{"compound": "MnHfF6", "space_group": "R-3", "method": "r2SCAN meta-GGA", "conventional cell volume (hexagonal axes) [Å³]": 411.8, "number of formula units Z": 3, "volume per atom [Å³]": 17.16}
{"compound": "Ti5Sn", "space_group": "P-3m1", "method": "DFT-LDA", "unit-cell volume (Z = 1) [Å³]": 99.72}
{"compound": "TaRe₂S₂Se₄", "space_group": "P3m1, no. 156", "method": "r²SCAN+D3(BJ)", "volume of the unit cell [Å³]": 185.3, "number of atoms in the cell": 9}
{"compound": "Cs₃K₂VF₉", "space_group": "C2/m, no. 12", "method": "r²SCAN+U", "cell volume V (30 atoms) [Å³]": 607.8}
{"compound": "SbTlF₆", "space_group": "R3̄, no. 148", "method": "PET-MAD-S 1.6 (machine-learned potential)", "cell volume (hexagonal axes) [Å³]": 433.8, "number of atoms in the cell": 24}
{"compound": "NaH₃Se₂O₆", "space_group": "P2₁/c, no. 14", "method": "HSE06 hybrid DFT", "unit-cell volume [Å³]": 305.5, "number of atoms in the cell": 24, "volume per atom [Å³]": 12.73}
{"compound": "Hf₂Ga₂C", "space_group": "R3̄m, no. 166", "method": "PET-MAD-S 1.6 (machine-learned potential)", "unit cell volume (hexagonal axes) [Å³]": 258.2, "number of atoms in the cell": 15, "volume per atom [Å³]": 17.21}
{"compound": "NbNiPd₆", "space_group": "Fmmm, no. 69", "method": "r2SCAN meta-GGA", "unit cell volume [Å³]": 467.5, "number of formula units Z": 4}